the chalcopyrite ZnGeSb2 (100) surface [I-42d] was studied in DFT-r2SCAN, where its surface energy equals 0.6 J/m².

Within DFT-r2SCAN, the Hg7PbRb16F32 (100) surface [P4/mmm] (remark: perhaps lowered by a distortion) is found to have a surface energy of 0.2 J/m².